Calculated properties

crystal & symmetry & functional & result \\
\hline
cubic V₃Te & Pm3̄n & r2SCAN & mean Bader charge on vanadium atoms 0.47 e; mean Bader charge on tellurium atoms -1.41 e \\
dhcp Cu & - & r2SCAN & mean Bader charge on copper atoms 0.00 e \\
orthorhombic Y₂Ge₉ & Pmmn & r2SCAN & mean Bader charge on yttrium atoms 1.67 e; mean Bader charge on germanium atoms -0.37 e \\
orthorhombic SrCdGeS₄ & Ama2 & r²SCAN+rVV10 & mean Bader charge on strontium atoms 1.58 e; mean Bader charge on cadmium atoms 0.95 e; mean Bader charge on germanium atoms 1.43 e; mean Bader charge on sulfur atoms -0.99 e \\
Mg5ScS6 & C2/m & r2SCAN & mean Bader charge on magnesium atoms 1.71 e; mean Bader charge on scandium atoms 1.57 e; mean Bader charge on sulfur atoms -1.69 e \\
rhombohedral SrPdF₆ & R3̄ & r2SCAN & mean Bader charge on strontium atoms 1.78 e; mean Bader charge on palladium atoms 1.89 e; mean Bader charge on fluorine atoms -0.61 e \\
Cs3Ce3ThTe8 & R-3m & r²SCAN+rVV10 & mean Bader charge on cesium atoms 0.78 e; mean Bader charge on cerium atoms 1.72 e; mean Bader charge on thorium atoms 2.07 e; mean Bader charge on tellurium atoms -1.20 e \\
rhombohedral CuNi₃Pd₂Te₈ & R3m & r2SCAN & mean Bader charge on copper atoms 0.18 e; mean Bader charge on nickel atoms 0.14 e; mean Bader charge on palladium atoms -0.20 e; mean Bader charge on tellurium atoms -0.02 e \\
YTaRu2 & P4/mmm & r2SCAN & mean Bader charge on yttrium atoms 1.50 e; mean Bader charge on tantalum atoms 1.32 e; mean Bader charge on ruthenium atoms -1.41 e \\
CuCo2O4 & Cm & r²SCAN+U & mean Bader charge on copper atoms 1.30 e; mean Bader charge on cobalt atoms 1.49 e; mean Bader charge on oxygen atoms -1.07 e \\
IrPtGe2 & P21/m & r2SCAN & mean Bader charge on iridium atoms -0.64 e; mean Bader charge on platinum atoms -0.63 e; mean Bader charge on germanium atoms 0.63 e \\
Ca5In2Si2 & Cmce & r2SCAN & mean Bader charge on calcium atoms 1.32 e; mean Bader charge on indium atoms -1.43 e; mean Bader charge on silicon atoms -1.86 e \\
monoclinic Gd₄OsBr₄ & C2/c & r²SCAN+rVV10 & mean Bader charge on gadolinium atoms 1.47 e; mean Bader charge on osmium atoms -2.76 e; mean Bader charge on bromine atoms -0.78 e \\
CoS & C2/m & r²SCAN+rVV10 & mean Bader charge on cobalt atoms 0.66 e; mean Bader charge on sulfur atoms -0.66 e \\
monoclinic NaAcSiSe₄ & P2₁/m & r²SCAN+rVV10 & mean Bader charge on sodium atoms 0.89 e; mean Bader charge on actinium atoms 2.02 e; mean Bader charge on silicon atoms 2.25 e; mean Bader charge on selenium atoms -1.29 e \\
orthorhombic Ca₂CoO₄ & Immm & r²SCAN+U & mean Bader charge on calcium atoms 1.59 e; mean Bader charge on cobalt atoms 1.69 e; mean Bader charge on oxygen atoms -1.22 e \\